First-principles data

PBEsol+DMFT at 1200 K run on La2MgVO6 (P21/c), double counting: following, kelvin: 1200 finished: magnetic-ion contribution to the states at the poorer edge of the DMFT gap (0 if there is no gap or a wide band sets it) = 78 %
HSE06 run on RbAu(SeO4)2 (C2/m) finished: computed VBM–CBM gap = 3.21 eV
r2SCAN+rVV10 run on KSbSe2 (C2/c), gap: HSE06, wavelength: 589, thickness: 500 finished: computed E_P at the smallest direct gap = 0.37 eV
r2SCAN run on YbHgSn (P-62m) finished: calculated density = 10.55 g/cc, ΔE vs. competing phases = 47 meV atom⁻¹, cohesive energy per atom = 2.45 eV per atom, total DOS at the Fermi energy = 0.45 per eV per atom
PBE run on Cu on Rh(100), at 330 K and 0.05 ML/s finished: activation energy for terrace diffusion = 0.592 eV, step-down diffusion barrier = 0.484 eV
PBEsol run on ZrO2: monoclinic ZrO2 with 1 Nb added, and 1 O and 1 Zr removed, in charge state +1, structure 46653a finished: E − E_start = -0.51 eV
HSE06 run on Ge4Te3S (R3m) finished: enthalpy of formation = -0.06 eV per atom
LDA run on CrMo2N3 (P-3m1), cell parameters taken from WMo2N3 (remark: doubtful) finished: D(E) averaged from about 0.4 eV below to about 0.4 eV above E_F = 0.663 states/eV per atom
r2SCAN run on zinc-doped GaP with a dopant concentration of 10^19.45 cm⁻³, annealed at 550 °C after growth at 950 °C, an anion share of 0.5 and a hydrogen partial pressure of 10^0 bar finished: log10 of the free hole concentration p in cm⁻³ = 19.45, acceptor energy level = 0.0431 eV, dopant chemical potential relative to saturation = -0.415 eV
PBE0@PBE run on BAlP2 (P3m1) finished: computed lowest direct bandgap = 2.775 eV
GW (G0W0 from r2SCAN) run on SiN (Cmc21), start: r²SCAN finished: computed VBM–CBM gap = 3.21 eV
PBE run on Fe2PtNi (Pmmm) finished: D(E) averaged from about 0.2 eV below to about 0.2 eV above E_F = 0.593 states/eV per atom, Fermi-surface average of v_F = 4.392 10⁵ m/s, spin polarisation in the vicinity of the Fermi level = -46.37 %, maximum spin magnetic moment on a single atom = 2.753 μB